CdCuO7V2 in C2 / SevenNet-l3i5 (machine-learned potential) / volume of the unit cell (Z = 2) 294.6 Å³
zincblende OZn / rigid-ion Morse (force field) / volume of the unit cell 93.25 Å³ / number of formula units Z 4
AgAl3Co2 in Cm / GGA-PBEsol / volume of the unit cell (Z = 2) 158.8 Å³ / volume per atom 13.23 Å³
Co3InSnS2 in R-3m / r²SCAN / volume of the unit cell (hexagonal axes) 323.2 Å³ / number of formula units Z 3 / volume per atom 15.39 Å³
Al2S2Te in I41md / GGA-PBEsol / volume of the unit cell 498.0 Å³ / number of atoms in the cell 20
BrNbP in P-6m2 / PBE+D3(BJ) / volume of the unit cell 115.8 Å³ / number of atoms in the cell 6 / volume per atom 19.31 Å³
CaCdO2 in I41/amd / HSE / volume of the unit cell (Z = 4) 213.8 Å³ / volume per atom 13.36 Å³
F6KPuTl2 in P-1 / r2SCAN+U / volume of the unit cell (10 atoms) 205.7 Å³